{"compound": "beta-mercury(II) iodate", "method": "r2SCAN+rVV10", "elastic tensor component C11 [GPa]": 68.0, "elastic tensor component C12 [GPa]": 42.5, "elastic tensor component C13 [GPa]": 31.6, "elastic tensor component C22 [GPa]": 69.4, "elastic tensor component C23 [GPa]": 37.2, "elastic tensor component C33 [GPa]": 68.2}
{"compound": "monoclinic V₃(PO₄)₂ (vanadium(II) phosphate)", "space_group": "P2₁/c", "method": "r2SCAN+U", "shear modulus G [GPa]": 30.5, "Young's modulus [GPa]": 79.3, "ν": 0.30, "D_calc [g cm⁻³]": 3.40, "bulk modulus [GPa]": 47.4, "Ranganathan–Ostoja-Starzewski anisotropy index": 2.5}
{"compound": "trigonal CsF₆LiPb", "space_group": "P312", "method": "GGA-PBEsol", "remark": "doubtful: two programs disagree under PBEsol", "orientationally averaged effective hole mass (harmonic average) [m_0]": 3.078}
{"compound": "tetragonal CuLa₂Ni₄Si₃", "space_group": "P4̄m2", "system": "(110) biaxial strain, ε = -1%", "method": "GGA-PBEsol", "calculated energy band gap [eV]": 0.00}
{"compound": "orthorhombic B₄TbV", "space_group": "Pbam", "method": "r²SCAN", "absorption cross section per particle volume (C_abs/V) for a small sphere immersed in water, 400 to 700 nm [μm²/μm³]": 14, "absorption cross section per particle volume (C_abs/V) for a small sphere immersed in water, 700 to 1350 nm [μm²/μm³]": 5.0}
{"compound": "ZnS", "space_group": "P63mc", "system": "(11-20) surface, ending in ZnS over ZnS", "method": "r²SCAN", "mean tensile surface stress (τ11 + τ22)/2 [N/m]": 0.2}
{"compound": "tetragonal Cu₂InTm₂", "space_group": "P4/mbm", "method": "r²SCAN", "electric field gradient Vzz at Cu [×10²¹ V/m²]": 4.02, "(Vxx − Vyy)/Vzz at the Cu site": 0.93, "Cu quadrupolar coupling constant CQ (absolute value) [MHz]": 21.4, "highest nuclear quadrupole resonance frequency of copper [MHz]": 12.1, "electric field gradient Vzz at In [×10²¹ V/m²]": 9.92, "(Vxx − Vyy)/Vzz at the In site": 0.00}
{"compound": "monoclinic Be₂Ge₅N₈", "space_group": "P2₁/m", "method": "HSE", "calculated smallest direct band-gap energy Eg,dir [eV]": 3.94, "calculated Eg^SOC [eV]": 3.91}